Cu1 Hg1 Se2 Tl1 [P2/c] / r²SCAN+rVV10 / average partial charge on thallium by Bader partitioning: 0.58 e / average partial charge on copper by Bader partitioning: 0.32 e / average partial charge on mercury by Bader partitioning: 0.34 e / average partial charge on selenium by Bader partitioning: -0.62 e